[DFT (r2SCAN)] NaTm(SO4)2 (No. 11) (remark: 4f moments left out): magnetic moment = 0.00 μB/formula unit
[DFT (PBE)] MoWIr2O8 (No. 2) (remark: another spin order may be lower): net moment per formula unit = 1.71 μB
[r²SCAN+rVV10] RbMnP (No. 129): magnetic moment = 0.00 μB/formula unit
[DFT (r2SCAN)] ZrTaCo4 (No. 216): net magnetic moment = 4.97 μB/formula unit
[DFT (r2SCAN)] LaRh3Zn2 (No. 191): net magnetic moment = 0.00 μB/formula unit
[PBE+U] Ni5O8 (R-3m): net moment = 0.00 μB per formula unit
[DFT (r2SCAN)] KPt2Be2 (No. 139): magnetic moment per formula unit = 0.00 μB
[DFT (r2SCAN)] Sr2Pd2Au15 (No. 166): magnetic moment per formula unit = 0.00 μB